DFT results

According to r²SCAN, VNi2B4 (space group Immm) has a real part of the dielectric constant at a wavelength of 633 nm of 4.5 and an imaginary part of the dielectric constant at a wavelength of 633 nm of 22.
According to r²SCAN, Pd4Pt4Sn (space group I4/mmm) (remark: metallic, and in good metals electrons carry most of the heat) has a B/G of 3.92, a longitudinal sound velocity of 4.27 km s⁻¹, a transverse elastic wave velocity v<sub>t</sub> of 1.86 km s⁻¹, a Debye sound velocity v<sub>D</sub> of 2.11 km s⁻¹, a Debye characteristic temperature of 252 K and a minimal lattice thermal conductivity (k<sub>min</sub>) of 0.72 W m-1 K-1.
According to r²SCAN, YAgAl<sub>4</sub>Ge<sub>2</sub> (space group No. 166) has a minimum Ag–Al interatomic distance of 2.56 angstrom, a minimum Al–Ge interatomic distance of 2.58 angstrom and a minimum Y–Ge interatomic distance of 2.98 angstrom.
At the a search for surface states (r2SCAN) level, GaGeSe (space group No. 166) shows a calculated band gap of the surface at the semilocal level of 0.76 eV.
According to r²SCAN, KZn₂AsH₂ (space group P2₁/m) has a mean atomic volume of 19.6 Å^3/atom.
At the HSE06 level, ordered LiNbSe<sub>1.5</sub>Te<sub>0.5</sub> (space group No. 156) shows a lowest zone-centre optic mode frequency (negative when imaginary) of 40.93 cm⁻¹.
According to r²SCAN, Ca<sub>2</sub>Ni<sub>3</sub>PtGe<sub>4</sub> (space group No. 115) has a Fermi-level density of states of 0.43 per eV per atom.
At the r²SCAN level, CoNiAg<sub>14</sub> (space group No. 65) shows a magnetic moment per atom of 0.12 μB/atom.
At the r2SCAN+U shifted to the HSE06 gap level, Li<sub>2</sub>TlMnCl<sub>8</sub> (space group No. 2) shows a calculated offset of the absorption onset above the band gap of 0.21 eV, an optical absorption coefficient for vertical transitions at a wavelength of 589 nm of 0.00 per μm and an ideal solar cell efficiency for a 0.5 μm thick absorber with direct absorption only of 17.4 %.
At the r²SCAN level, SrCa<sub>3</sub>Mg<sub>3</sub> (space group No. 65) shows an absorptive part of the interband relative permittivity at 0.5 eV of 68, an absorptive part of the interband relative permittivity at 0.75 eV of 30, an absorptive part of the interband relative permittivity at 1 eV of 20, an absorptive part of the interband relative permittivity at 1.25 eV of 12, an absorptive part of the interband relative permittivity at 1.5 eV of 9.2 and an absorptive part of the interband relative permittivity at 2 eV of 5.4.
According to GGA-PBEsol, ordered SrAg<sub>3</sub>Al<sub>0.5</sub>Ga<sub>1.5</sub> (space group No. 187) has a mean atomic volume of 20.1 Å^3/atom.
At the r2SCAN+rVV10 level, a WSe<sub>2</sub>/HfNCl heterobilayer shows an E<sub>b</sub> of 14.81 meV Å⁻², an interlayer distance of 3.521 angstrom and an interface dipole of 0.071 eV.
According to optB88-vdW, Hf<sub>2</sub>TiSiC<sub>4</sub> (space group No. 156) has a calculated band-gap energy of 0.87 eV.
According to r2SCAN+rVV10, CsLiMgPo<sub>2</sub> (space group No. 119) has a m<sub>e</sub>* of 0.17 m_e.
At the r2SCAN with HSE06 band edges level, interstitial H (H<sub>i</sub>) in AgCuCdSiSe<sub>4</sub> (space group No. 82) (at the defect's most favorable μ limit) shows an E<sub>form</sub> (E<sub>F</sub> at midgap) of 1.57 eV.
At the r²SCAN level, NiRhSn<sub>2</sub> (space group No. 26) shows a reflectance (λ = 450 nm) of 49 %, a reflectance (λ = 550 nm) of 52 %, a reflectance (λ = 633 nm) of 56 % and a reflectance (λ = 650 nm) of 57 %.
At the r²SCAN level, La<sub>3</sub>CO<sub>2</sub> (space group No. 70) shows a resistivity–mean free path product along the worst axis of 25.7 ×10⁻¹⁶ Ω m².
At the HSE06 level, CaFeSn<sub>2</sub>O<sub>6</sub> (space group No. 137) shows a calculated band-gap energy of 1.44 eV.
At the r2SCAN shifted to the HSE06 gap level, Pb<sub>2</sub>LuAl<sub>3</sub>O<sub>8</sub> (space group No. 224) shows a photon energy at which the direct absorption coefficient reaches 10 μm⁻¹ of 5.04 eV, an optical absorption coefficient for vertical transitions at a wavelength of 589 nm of 0.00 per μm and an ideal solar cell efficiency for a 0.5 μm thick absorber with direct absorption only of 0.0 %.
According to HSE06, Cs<sub>2</sub>Li<sub>14</sub>Pb<sub>3</sub>O<sub>14</sub> (space group No. 71) has a calculated smallest direct gap of 3.59 eV, a calculated band-gap energy (incl. SOC) of 3.40 eV and a calculated minimum vertical band gap in the presence of SOC of 3.61 eV.
According to r²SCAN, Ra<sub>2</sub>MgReO<sub>6</sub> (space group No. 225) has a Re-projected spin moment magnitude from a calculation with spin-orbit coupling of 0.46 Bohr magnetons and a net spin moment with SOC of 0.97 μB per formula unit.
At the r²SCAN level, SrAgAuSn2 (space group I-4m2) shows a Fermi-level density of states of 0.31 per eV per atom.
At the r²SCAN level, A15 Fe shows a number of electrons in occupied 3d states per Fe atom of 6.8 and a band center ε_3d − E<sub>F</sub> of occupied Fe states of -2.44 eV.
According to r2SCAN+U+rVV10, MoCl4 (space group P-31m) has an EFG V<sub>zz</sub> (Mo) of -8.75 ×10²¹ V/m², a quadrupole asymmetry parameter for molybdenum of 0.41, a magnitude of e²qQ/h at the Mo site of 4.66 MHz and a highest-frequency Mo NQR line of 1.35 MHz.
At the r²SCAN level, a Rb<sub>2</sub>Au<sub>5</sub>In<sub>3</sub>(100) slab (space group No. 72) shows a work function φ of 2.15 eV.
According to r2SCAN+U, Na<sub>7</sub>GaCr<sub>10</sub>O<sub>20</sub> (space group No. 160) has a magnetic moment per atom of 0.00 μB/atom.
According to r²SCAN, Sr<sub>4</sub>MgNb<sub>3</sub>O<sub>12</sub> (space group No. 229) has a real part of the dielectric constant at a wavelength of 633 nm of 3.3 and an imaginary part of the dielectric constant at a wavelength of 633 nm of 0.24.
At the r²SCAN level, BiCuZrS<sub>4</sub> (space group No. 74) shows a low-frequency dielectric constant of 30.2.
At the SCAN level, Sn2Ta2O7 (space group Fd-3m) shows a calculated smallest direct gap of 1.83 eV.
According to r2SCAN+rVV10, TlCdCl<sub>2</sub>F (space group No. 11) has a m<sub>e</sub>* of 0.69 m_e.
According to r²SCAN, MgZn<sub>2</sub>Ga<sub>8</sub> (space group No. 12) has a Fermi-level density of states of 0.34 per eV per atom.
At the r2SCAN with hybrid band edges level, a film of Ti<sub>0.9</sub>Sm<sub>0.1</sub>O<sub>1.19</sub>N<sub>0.51</sub> on 1L MoS<sub>2</sub> (remark: a learned potential made the glass; this method failed its lab check; 4f levels left out) shows a conduction band step from MoS<sub>2</sub> to Ti<sub>0.9</sub>Sm<sub>0.1</sub>O<sub>1.19</sub>N<sub>0.51</sub> of 0.571 eV and a valence band step from Ti<sub>0.9</sub>Sm<sub>0.1</sub>O<sub>1.19</sub>N<sub>0.51</sub> to MoS<sub>2</sub> of 0.584 eV.